Calculated properties

| Formula | Space group | System | Functional | DOS within ~0.4 eV of EF [states/eV per atom] |
|---|---|---|---|---|
| AuPdCs₂O₄ | Amm2, #38 | neutral vacancy on the palladium sublattice (VPd), supercell size: 32 atoms | HSE12s | 0.419 |
| GaPt₂Ca₂ | C2/m, #12 | - | HISS | 0.327 |